First-principles data

crystal & symmetry & functional & bulk modulus [GPa] \\
\hline
ThPb$_{3}$ & Pm$\bar{3}$m & r2SCAN & 64 \\